{"formula": "hexagonal Rb2NpSi3O9", "sg": "#176", "xc": "HSE06", "computed band gap [eV]": 4.00}
{"formula": "C20H30Li2N2O12", "sg": "P-1", "xc": "r²SCAN+rVV10", "electron density of states mass [m_e]": 16, "effective density of conduction states at 300 K [per cm³]": 1.5e+21, "distance to the next conduction band [eV]": 1.23, "hole mass [m_e]": 13, "hole density of states mass [m_e]": 10, "effective density of valence states at 300 K [per cm³]": 8.3e+20}